Nb2B (space group I4/mcm) | DFT-r2SCAN | unit-cell volume: 164.9 Å³ | number of atoms in the cell: 12